Simulation summary

We ran rev-vdW-DF2 on Cs3KCuCl5 (space group P4mm) and found that its magnetic moment is 0.00 μB per formula unit.
When Cs5AuSn4 (space group R-3, rhombohedral) is calculated with r²SCANh, the total spin moment is 0.00 μB per formula unit.
When HfZr5C5 (space group Cm) is calculated with r²SCAN, the magnetic moment is 0.00 μB/formula unit.
When Ba2RuSnO6 (space group P4/mmm, tetragonal) is calculated with GGA-PBE (remark: doubtful; another spin order may be lower), the net magnetic moment is 2.03 μB per formula unit.
When NbVCl6 (space group Fm-3m, cubic) is calculated with SCAN (remark: another spin order may be lower), the magnetic moment is 1.98 μB per formula unit.
When Ti2IrCo2NiAl2 (space group P-4m2, tetragonal) is calculated with GGA-PBEsol (remark: another spin order may be lower), the magnetic moment is 0.83 μB/formula unit.
We ran r²SCAN on Li2Mg5Ga4Te12 (space group I-4) and found that its magnetic moment is 0.00 μB/formula unit.
When Li2CaYbBi2 (space group P-3m1, trigonal) is calculated with r²SCAN, the net moment is 0.00 μB per formula unit.
We ran r²SCAN on Cs3ScSe3 (space group P21/c, monoclinic) and found that its net magnetic moment is 0.00 μB per formula unit.
When Ba3NiO4 (space group P42/mmc, tetragonal) is calculated with r²SCAN+U, the net moment is 0.00 μB/formula unit.
When Sr2TiMoO6 (space group I4/m, tetragonal) is calculated with PBEsol+U (remark: other calculations of this phase find no net moment), the magnetic moment is 1.98 μB/formula unit.
We ran HSE06+D3 on C15 CePt2 (remark: in its own antiferromagnetic order) and found that its magnetic moment per formula unit is 0.00 μB.
We ran r²SCAN on Ni8IrPt2 (space group P-1, triclinic) and found that its net magnetic moment is 8.02 μB/formula unit.
When TaNi2Be3 (space group P6/mmm, hexagonal) is calculated with r²SCAN, the net moment per formula unit is 0.00 μB.
We ran r²SCAN on IrRh2Co2Pt3 (space group Fmmm, orthorhombic) (remark: another spin order may be lower) and found that its magnetic moment per formula unit is 6.51 μB.
When AlF3 (space group Cmmm, orthorhombic) is calculated with HSE, the net moment per formula unit is 0.00 μB.
When ZrCr3N4 (space group Cmmm, orthorhombic) is calculated with GGA-PBEsol (remark: not the ground state), the net moment per formula unit is 8.10 μB.
When MoBr4 (space group C2/m) is calculated with optB86b-vdW (remark: another spin order may be lower), the net moment is 0.79 μB/formula unit.
When Gd2TiPt5Se (space group I4/mmm, tetragonal) is calculated with r²SCAN, the magnetic moment is 0.00 μB per formula unit.
We ran r²SCAN on Ca3N2 (space group P-3m1, trigonal) and found that its magnetic moment is 0.00 μB per formula unit.
When GdSiI (space group P-3m1, trigonal) is calculated with r²SCAN+rVV10, the net moment is 0.00 μB per formula unit.
We ran GGA-PBEsol on Fe5Ni6Sn (space group C2/m, monoclinic) (remark: another spin order may be lower) and found that its total spin moment is 15.47 μB/formula unit.
When Mn10PdAg3 (space group P63/mmc, hexagonal) is calculated with GGA-PBE (remark: another spin order may be lower), the magnetic moment is 39.05 μB/formula unit.
When CsTlO2 (space group Pbca, orthorhombic) is calculated with r²SCAN+rVV10, the magnetic moment is 0.00 μB per formula unit.